Simulation summary

1. CaRhIr in Imma, No. 74: r²SCAN+rVV10 volume of the unit cell (Z = 4) 209.9 Å³
2. As in Pm-3m, No. 221: DFT-LDA unit cell volume (1 atom) 19.86 Å³, volume per atom 19.86 Å³